Calculated properties

Crystal	Symmetry	Theory	G-modulus [GPa]	Modulus of elasticity in tension [GPa]	Poisson's ratio	ρ [g/cm³]	Bulk modulus under hydrostatic loading [GPa]	Universal anisotropy index (5G_V/G_R + K_V/K_R − 6)
ordered Hf0.5Ti0.5Au2	P4/mmm	DFT-r2SCAN	46.1	126	0.37	15.9	160	8.1
NbCu3SeS3	R3m	DFT-r2SCAN	27.1	67.0	0.24	4.51	42.2	0.56
SnRh2As	P2_1/m	DFT-r2SCAN	71.1	185	0.30	9.71	153	0.48
Co2CsS2	I4/mmm	DFT-r2SCAN	30.2	75.3	0.25	5.03	49.2	0.20